Computed values

Q: What does r2SCAN give for Mg2ScCr3S8 (space group R-3m)?
A: The phonon free energy at 50 K is 46 meV atom⁻¹, the phonon free energy at 100 K is 45 meV atom⁻¹, the phonon free energy at 200 K is 33 meV atom⁻¹, the phonon free energy at 298 K is 13 meV atom⁻¹, the phonon free energy at 600 K is -91 meV atom⁻¹ and the phonon free energy at 1000 K is -286 meV atom⁻¹.

Task: estimate the r2SCAN result for Ta2GaC MAX phase (space group P63/mmc).
Answer: phonon free energy at 50 K 51 meV atom⁻¹, phonon free energy at 100 K 48 meV atom⁻¹, phonon free energy at 200 K 33 meV atom⁻¹, phonon free energy at 298 K 9 meV atom⁻¹, phonon free energy at 600 K -104 meV atom⁻¹ and phonon free energy at 1000 K -310 meV atom⁻¹